Computed values

* Ni2TiSi2O8 (P21/c, #14): r2SCAN+U total magnetic moment per formula unit 0.00 μB